Calculated properties

Electrons in Ag3SbS3 in P21/c was studied in HSE06 + SOC, where its maximum power factor per unit relaxation time (PF/τ) at 300 K equals 16 ×10¹⁰ W/(m K² s), its maximum power factor per unit relaxation time (PF/τ) at 600 K equals 36 ×10¹⁰ W/(m K² s) and its maximum power factor per unit relaxation time (PF/τ) at 900 K equals 45 ×10¹⁰ W/(m K² s).